| Formula | Symmetry | System | Method | Remark | Result |
|---|---|---|---|---|---|
| CdHgTe2 | No. 31 | at 1 GPa | PET-OMat-S (machine-learned potential) | - | lowest q = 0 optical phonon frequency ν_opt (minus sign if imaginary) 19.96 cm⁻¹ |
| Cs2ReH9 | No. 189 | - | r²SCAN | - | E(VB) − E(VB−1) 0.00 eV |
| Na2CeSb2S6 | C2/m | - | r2SCAN+rVV10 | - | average volume per atom 25 Å³/atom |
| BaLa3Ru | No. 47 | - | r²SCAN | - | color coordinate L* 77; a* (CIELAB colour) 1; color parameter b* 1; C*ab 2 |
| CaGeTe2 | No. 123 | - | r2SCAN+SOC | - | harmonic average of the effective mass of holes over crystal directions 0.079 mₑ |
| H5As3O10 | No. 2 | holes | HSE06 + SOC | The holes are so heavy that they may hop rather than move in bands, which the calculation assumes | thermopower at 600 K for a doping level of 1e+18 cm⁻³ 817 μV/K; thermopower at 600 K for a doping level of 1e+19 cm⁻³ 619 μV/K; thermopower at 600 K for a doping level of 1e+20 cm⁻³ 421 μV/K; thermopower at 600 K for a doping level of 1e+21 cm⁻³ 224 μV/K |
| Cu6SnO8 | Fm-3m | neutral Sn interstitial, 30-atom cell, from the pure elements | HSE06 | doubtful: it includes the strain energy of another functional's geometry | energy of formation 2.0 eV |
| PrSbO4 | P21/c | - | r²SCAN | - | B/G 1.70; longitudinal elastic wave velocity (vl) 5.01 km/s; speed of sound (transverse waves) 2.87 km/s; average speed of sound 3.19 km/s; Debye temperature θD 391 K; minimum phonon thermal conductivity 1.0 W/(m·K) |